First-principles data

PBEsol run on GaAl7N8 (Cm) finished: unit cell volume = 338.4 Å³, number of formula units Z = 2, volume per atom = 10.57 Å³